NiOHCl in R3m by PBE → largest atom-resolved magnetic moment 1.50 Bohr magnetons, μ_0M_s 0.00 T, magnetic energy difference ΔE = E$_{other}$ − E$_{FM}$ (lowest-energy other order) -9 meV per magnetic atom